Simulation summary

Calculations on KPO3 [P212121] with r²SCAN yield a total spin moment of 0.00 μB per formula unit. With r²SCAN+U, we obtain for MgNiO2 [I41/amd, tetragonal] a total spin moment of 0.00 μB per formula unit. Calculations on Rb2SnTe5 [I4/mcm, tetragonal] with r²SCAN+rVV10 yield a total spin moment of 0.00 μB per formula unit. Calculations on KCr5O8 [C2/m, monoclinic] with r²SCAN+U yield a total spin moment of 0.00 μB per formula unit. With r²SCAN+U, we obtain for KLi2MnF6 [P2/m, monoclinic] (remark: the magnetic order is undecided) a total spin moment of 4.0 μB per formula unit. Calculations on Ra3Au2 [R-3m] with r²SCAN yield a total spin moment of 0.00 μB per formula unit. With WC, we obtain for DyMn2Si2 [I4/mmm, tetragonal] (remark: other calculations of this phase find no net moment) a total spin moment of 4.84 μB per formula unit. With r²SCAN, we obtain for BaTiS3 [Cmc21] a total spin moment of 0.00 μB per formula unit. With r²SCAN, we obtain for Rb3Au4 [Ia-3d, cubic] a total spin moment of 0.00 μB per formula unit. With rSCAN, we obtain for MnAs [P63/mmc, hexagonal] a total spin moment of 3.10 μB per formula unit. Calculations on CsMnSe2 [I-4m2, tetragonal] with r²SCAN+SOC yield a total spin moment of 4.01 μB per formula unit. Calculations on MgSnBi2 [I-42d, tetragonal] with r²SCAN+rVV10 yield a total spin moment of 0.00 μB per formula unit.